Crystal & Symmetry & Case & Method & Remark & Result \\
\hline
GeRu$_8$Si$_7$ & No. 123 & V$_{Si}$[0] (site 5 of 5), 32-site supercell & PBEsol & - & near-Fermi-level density of states (DOS, window half-width ≈ 0.4 eV) 0.301 states/eV per atom \\
amorphous HfO$_2$–Al$_2$O$_3$–ZrO$_2$–SiO$_2$ (66.7 mol% HfO$_2$, 11.1 mol% Al$_2$O$_3$, 15.6 mol% ZrO$_2$, 6.7 mol% SiO$_2$) & - & - & r2SCAN+rVV10 & a learned potential made the glass; this method failed its lab check; its conductivities tend to be low & harmonic (Allen-Feldman) thermal conductivity at 600 K 0.984 W/m-K \\
Al$_{12}$AuLa$_4$ & No. 229 & - & r2SCAN & - & average atomic basin volume of lanthanum from Bader analysis 22.7 Å^3; average atomic basin volume of gold from Bader analysis 34.6 Å^3; average atomic basin volume of aluminum from Bader analysis 19.5 Å^3 \\
Se$_3$Te$_3$TiZr$_2$ & No. 8 & - & r2SCAN & - & near-Fermi-level density of states (DOS, window half-width ≈ 0.4 eV) 0.255 states/eV per atom \\